## PmMnOSe2 (space group P4/nmm)
r2SCAN results
site-projected moment m(Mn), neglecting 4f moments: 3.94 μB